Calculated properties

## TiSn2O6 (space group P-31m, trigonal)
DFT (PBEsol) results
static k value: 35